Computed values

HSE06 hybrid DFT run on amorphous GeO2, Mo on Ge's site, mean over sites (remark: this method missed its lab check; a learned potential made the glass) finished: vertical transition level (+2 → +1) relative to the valence band maximum = 3.23 eV, unrelaxed charge transition level, energy below E_CBM, +2 → +1 in the +2 geometry = 2.00 eV, vertical transition level (+1 → +2) relative to the valence band maximum = 0.75 eV, unrelaxed charge transition level, energy below E_CBM, +1 → +2 in the +1 geometry = 4.48 eV, vertical transition level (+1 → 0) relative to the valence band maximum = 4.82 eV, unrelaxed charge transition level, energy below E_CBM, +1 → 0 in the +1 geometry = 0.40 eV
HSE06 hybrid DFT run on amorphous Hf₃₃.₃₃O₆₆.₆₇ (at.%), point defect Si_Hf, mean over sites (remark: this method missed its lab check; a learned potential made the glass; only 2 of 6 sites gave a value) finished: vertical transition level (-1 → 0) relative to the valence band maximum = 2.27 eV, unrelaxed charge transition level, energy below E_CBM, -1 → 0 in the -1 geometry = 3.27 eV